DFT results

We ran rev-vdW-DF2 on MoGe₃S₄Se₄ (#156) and found that its volume of the conventional unit cell (Z = 1) is 250.2 Å³.

We ran r²SCAN+U on the rubidium manganese oxide Rb₃MnO₃ (#14) and found that its volume of the conventional unit cell is 569.5 Å³ and its number of atoms in the cell is 28.

We ran DFT (r2SCAN) on URu2Zn (P4/mmm) and found that its volume of the unit cell is 62.84 Å³ and its number of formula units Z is 1.

We ran r²SCAN+rVV10 on Sr3In2Bi3 (Cmcm) and found that its cell volume V is 1078 Å³ and its number of formula units Z is 4.

We ran r²SCAN+SOC on intermetallic Sc₄Ag₂ZnAl (#166) and found that its conventional cell volume (hexagonal axes, 24 atoms) is 469.9 Å³ and its volume per atom is 19.58 Å³.

When KRbNaBiF₆ (#216) is calculated with N12-SX, the cell volume is 722.1 Å³ and the number of formula units Z is 4.

When the rhodium silicide Rh₂Si (#225) is calculated with DFT (r2SCAN), the conventional cell volume (Z = 4) is 173.0 Å³ and the volume per atom is 14.42 Å³.

We ran DFT (r2SCAN) on the silver zirconium fluoride AgZrF₆ (#2) and found that its cell volume V (Z = 1) is 123.8 Å³ and its volume per atom is 15.47 Å³.

When intermetallic MoNi (#51) is calculated with DFT (r2SCAN), the unit cell volume (Z = 2) is 51.68 Å³.

We ran SevenNet-0 (machine-learned potential) on the titanium tantalum carbide TiTa₃C₂ (#156) and found that its cell volume V (Z = 1) is 82.68 Å³ and its volume per atom is 13.78 Å³.

When CsCl-type TiCo is calculated with DFT (r2SCAN), the unit cell volume is 26.65 Å³ and the number of atoms in the cell is 2.

When Sc4CS3 (Cmmm) is calculated with PET-MAD-S 1.6 (machine-learned potential), the cell volume (Z = 2) is 264.9 Å³.